Calculated properties

When SrCa3Cu2 in C2/m is calculated with r²SCAN, the 4d-projected local density of states at the Fermi level per eV per strontium atom is 0.86, the 3d-projected local density of states at the Fermi level per eV per calcium atom is 0.57 and the 3d-projected local density of states at the Fermi level per eV per copper atom is 0.056.
When a H interstitial in C-type Lu2Si2O7 (at the chemical potential limit most favorable to the defect) is calculated with r2SCAN with HSE06 band edges, the defect formation energy ΔHD,q (q = +1, EF = EV) is -2.01 eV, the defect formation energy ΔHD,q (q = 0, EF = EV) is 3.17 eV and the defect formation energy ΔHD,q (q = -1, EF = EV) is 6.41 eV.
We ran r²SCAN on monoclinic Ga2AlAsSe3 in #8 and found that its bulk modulus K is 44 GPa.
When hexagonal Lu3CuSiSe7 in #173 (in the La3CuSiSe7 lattice) is calculated with PBEsol, the CBM effective mass is 0.39 mₑ.